Calculated properties

r2SCAN gives hexagonal Co5Ni (space group P-62m) a unit-cell volume of 63.48 Å³, a number of atoms in the cell of 6 and a volume per atom of 10.58 Å³.